Simulation summary

trigonal Mg3CdZn2O6 (magnesium cadmium zinc oxide) (#156) was studied in PBE, where its unit-cell volume (12 atoms) equals 156.0 Å³.
tetragonal intermetallic ZnLiAl (#99) was studied in PBEsol, where its unit-cell volume equals 49.94 Å³ and its number of formula units Z equals 1.
Within r2SCAN+SOC, ScZnAg2 (P4mm) is found to have a unit-cell volume (4 atoms) of 70.93 Å³.
Within PET-OMat-S (machine-learned potential), tetragonal intermetallic Ti2WGa2 (#127) is found to have a unit-cell volume of 158.5 Å³ and a number of formula units Z of 2.
Within r2SCAN, hexagonal SrCuSb (strontium copper antimonide) (#194) is found to have a unit-cell volume (6 atoms) of 157.0 Å³.
Within r2SCAN+rVV10, monoclinic La4Bi2SbP (#10) is found to have a unit-cell volume (8 atoms) of 269.4 Å³.
Within GFN1-xTB (tight binding), orthorhombic SnGeSi4 (#20) is found to have a unit-cell volume (Z = 4) of 569.2 Å³.
Within MACE-MPA-0 (machine-learned potential), rhombohedral MgZnGe2O6 (#146) is found to have a unit-cell volume (hexagonal axes) of 306.3 Å³, a number of atoms in the cell of 30 and a volume per atom of 10.21 Å³.